Simulation summary

Cd₂SiS₄ [I4̄2m, tetragonal] (ε_[100] = +3%, uniaxial) was studied in r2SCAN, where its softest optical mode frequency at q = 0 (negative if unstable) equals 61.98 cm-1, its one-third of the trace of the high-frequency dielectric tensor equals 4.849 and its polarization-averaged long-wavelength refractive index equals 2.202. W₂MoS₅Te [Cm, monoclinic] was studied in GFN1-xTB (tight binding), where its softest optical mode frequency at q = 0 (negative if unstable) equals 86.97 cm-1. CuTl3Sb2Te2 [P-4m2] (on the lattice of CuIn3Sb2Te2) was studied in PET-OMAD-S (machine-learned potential), where its softest optical mode frequency at q = 0 (negative if unstable) equals 18.87 cm-1. Within r2SCAN, W₄Mo [Fmmm, orthorhombic] is found to have a softest optical mode frequency at q = 0 (negative if unstable) of 80.06 cm-1. MoSi2-type Cr₂Al (ε_[100] = -2%, uniaxial) was studied in LDA, where its softest optical mode frequency at q = 0 (negative if unstable) equals 234.9 cm-1. TaCoAl [Imma, orthorhombic] was studied in r2SCAN, where its softest optical mode frequency at q = 0 (negative if unstable) equals 56.73 cm-1. Sn₂GeSi₅ [Pm, monoclinic] was studied in PET-MAD-S 1.6 (machine-learned potential), where its softest optical mode frequency at q = 0 (negative if unstable) equals 57.98 cm-1. Fr2BaSrF6 [Fm-3m] (-2% biaxial strain in the (111) plane) was studied in PET-MAD-S 1.6 (machine-learned potential), where its softest optical mode frequency at q = 0 (negative if unstable) equals -33.24 cm-1. Within PBEsol, Sr₂CdGeN [P2₁/m, monoclinic] is found to have a softest optical mode frequency at q = 0 (negative if unstable) of 36.02 cm-1. CH₄ [I4̄3m, cubic] (at a pressure of 0.5 GPa) was studied in vdW-DF-C09, where its softest optical mode frequency at q = 0 (negative if unstable) equals 238.8 cm-1. Within r2SCAN, TiSn₂ [I4/mcm, tetragonal] is found to have a softest optical mode frequency at q = 0 (negative if unstable) of 59.46 cm-1. GaAlNP [R3m, rhombohedral] (at a pressure of 2 GPa) was studied in r2SCAN, where its softest optical mode frequency at q = 0 (negative if unstable) equals 119.5 cm-1.